Computed values

compound  space group  functional  net magnetization [μB/atom]
MoSc3O7  C2221  r2SCAN+U  0.1